DFT results

KCrHfO₄ (Pm, #6)
functional: r²SCAN+U
unit-cell volume (Z = 1): 104.2 Å³

MgNb₃ (Pm3̄n, #223)
functional: PBEsol
unit cell volume (8 atoms): 142.6 Å³

ScZrS (P4/nmm, #129)
functional: SevenNet-0 (machine-learned potential)
cell volume (6 atoms): 118.8 Å³

C₂H₆Zn (P2₁/c, #14)
functional: PET-OMat-S+D3(BJ) (machine-learned potential)
remark: doubtful: it relaxed to a cell whose proportions differ from the given one's by over 8%
unit-cell volume: 347.5 Å³
number of formula units Z: 4